{"formula": "Hf2 S1 Se5 Zr1", "sg": "Cm, monoclinic", "xc": "rev-vdW-DF2", "conventional cell volume [Å³]": 441.4, "number of formula units Z": 2}
{"formula": "In1 La4 Ru2", "sg": "P1, triclinic", "xc": "r2SCAN", "conventional cell volume [Å³]": 409.5, "number of atoms in the cell": 14, "volume per atom [Å³]": 29.25}
{"formula": "zinc blende CdSe", "xc": "PBEsol", "conventional cell volume (Z = 4) [Å³]": 225.9, "volume per atom [Å³]": 28.23}
{"formula": "Na3NpTi2Te6", "sg": "C2/m", "xc": "r2SCAN+rVV10", "conventional cell volume [Å³]": 689.5, "number of atoms in the cell": 24}